Computed values

When In7P5Sb2 (space group R3m) is calculated with SevenNet-0 (machine-learned potential), the elastic modulus C44 is 11.52 GPa, the Poisson's ratio (Voigt–Reuss–Hill average) is 0.340, the Vickers hardness HV from an empirical formula is 2.360 GPa, the aggregate compressional wave velocity VP is 3.627 km s⁻¹, the speed of sound (shear waves, polycrystal) is 1.786 km s⁻¹ and the elastic Debye temperature θD is 194.1 K. When Cl2CrFeO2 (space group Pmm2) is calculated with r2SCAN+U+rVV10, the in-plane mh* is 0.91 m0, the mdh* is 2.5 m0, the effective density of states at the valence band edge at 300 K is 1e+20 cm⁻³, the energy separation to the next valence band of the same spin is 0.38 eV and the absolute VBM↑–VBM↓ separation is 0.91 eV. We ran r²SCAN on Zr2GeAs (space group R-3m) and found that its optical absorption per unit volume of a small spherical particle in water between 400 and 700 nm is 13 μm²/μm³ and its optical absorption per unit volume of a small spherical particle in water between 700 and 1350 nm is 7.8 μm²/μm³. When 119Sn Mössbauer spectroscopy of Ba2InS5Sn (space group Cmc21) is calculated with r2SCAN+rVV10, the tin isomer shift referenced to SnO2 or CaSnO3 is 2.17 mm/s, the tin quadrupole splitting Δ is 1.00 mm/s, the main component Vzz of the EFG tensor at Sn is -11.0 ×10²¹ V/m² and the electric field gradient asymmetry η at the tin nucleus is 0.81. When FeGeS (space group P21/c) is calculated with r²SCAN, the elastic stiffness constant C46 is -0.7 GPa. When Bi4Au3O12 (space group Im-3) is calculated with r²SCAN, the unscreened Drude plasma energy is 2.29 eV, the solar energy absorption of an opaque layer is 72 %, the visible light transmittance of a 10 nm film is 54 % and the ⟨ε2^inter⟩ (800–2500 nm) is 9.4. When potassium tellurite (K2TeO3) (space group P321) is calculated with r2SCAN+D3(BJ), the ε(0) is 6.4. When electrons as charge carriers in B3Ba2O9ScZn (space group P-1) is calculated with HSE06 with spin–orbit coupling, the thermoelectric power (TEP) at 900 K with doping of 1e+18 per cubic centimetre is -578 μV K⁻¹, the thermoelectric power (TEP) at 900 K with doping of 1e+19 per cubic centimetre is -380 μV K⁻¹, the thermoelectric power (TEP) at 900 K with doping of 1e+20 per cubic centimetre is -192 μV K⁻¹ and the thermoelectric power (TEP) at 900 K with doping of 1e+21 per cubic centimetre is -39 μV K⁻¹. When alpha-VTeO4 (space group P21/c) is calculated with r2SCAN+U+rVV10, the spin splitting between the valence band edges is 1.64 eV and the opposite-spin conduction band edge above the CBM is 0.31 eV. When LaPuO5 (space group C2/c) is calculated with r2SCAN+U, the first-neighbor distance r(Pu–O) is 1.85 Å and the first-neighbor distance r(La–O) is 2.41 Å. We ran r2SCAN+rVV10 on Sr2GeTeSe5 (space group Cmc21) and found that its formation enthalpy is -1.09 eV per atom. When interstitial molybdenum diffusion in silicon carbide (SiC) (3C, +1 charge state, unpaired electrons: 1) is calculated with HSE (remark: this method missed its lab check), the barrier to long-range migration in 3D is 2.05 eV.